First-principles data

Within r2SCAN+U+rVV10, VMoO5 (vanadyl molybdate) (space group P4/n) is found to have a single-crystal elastic constant C16 of 1.5 GPa.
MoSb4O12 (space group I4/mmm) was studied in r2SCAN+U, where its dNN(Sb–O) equals 1.93 Å and its dNN(Mo–O) equals 2.19 Å.
Sc3Al5O12 (space group Ia-3d) was studied in PBE0, where its magnetization M equals 0.00 Bohr magnetons per atom.
CaRuZn3 (space group Cmcm) was studied in DFT (r2SCAN), where its resistivity × MFP, worst axis equals 19.8 ×10⁻¹⁶ Ω m².